DFT results

compound & space group & functional & unit cell volume (Z = 1) [Å³] & volume per atom [Å³] \\
\hline
Mg$_4$CsSbP$_2$ & #123 & PBEsol & 216.5 & 27.06 \\